First-principles data

Compound	Symmetry	Theory	Result
KLaPo2	R-3m, No. 166	r²SCAN shifted to the HSE06 gap with spin–orbit coupling	ordinary refractive index at 589 nm 3.87; refractive index for 589 nm light polarised parallel to the c-axis 3.08
CsNa2SbCl6	R3, No. 146	r²SCAN+rVV10 shifted to the HSE06 gap	ordinary refractive index at 589 nm 1.89; refractive index for 589 nm light polarised parallel to the c-axis 1.87
Ti2VO3(PO4)	P1, No. 1	r²SCAN+U shifted to the HSE06 gap	RI at 589 nm (27° from the c axis) 2.17; index of refraction at 19° to the b-axis for a wavelength of 589 nm 2.32; index of refraction at 589 nm along a principal axis tilted 40° from a 3.03
FeAlW2O8	P-1, No. 2	r²SCAN+U shifted to the HSE06 gap	RI at 589 nm (25° from the c axis) 1.97; index of refraction at 589 nm along a principal axis tilted 7° from a 2.29; index of refraction at 26° to the b-axis for a wavelength of 589 nm 2.47